Calculated properties

formula & symmetry & system & functional & remark & highest-frequency Γ mode without LO–TO splitting [cm⁻¹] \\
\hline
B1 F1 Te1 & Amm2 & - & r²SCAN+D3(BJ) & without LO-TO splitting & 1305 \\
CdCN2 & R-3m & - & GGA-PBEsol & without LO-TO splitting & 2042 \\
Ni2 Sn3 & P$\bar{3}$m1 & on the lattice of Ni2In3 & GGA-PBEsol & without LO-TO splitting & 193 \\
Ba1 Cu1 O7 Te2 & Ama2 & - & r²SCAN & without LO-TO splitting & 777 \\
Hf2 Sb1 W1 & P4/mmm & - & PET-OMat-S (machine-learned potential) & without LO-TO splitting & 164 \\
B20 RuSi & - & +1% uniaxial strain along [110] & SOGGA11 & without LO-TO splitting & 437 \\
B2 Ir3 U1 & P6/mmm & - & PET-OMat-S (machine-learned potential) & without LO-TO splitting & 656 \\
Al1 Ti2 Zn1 & I4/mmm & - & MACE-MPA-0 (machine-learned potential) & without LO-TO splitting & 301 \\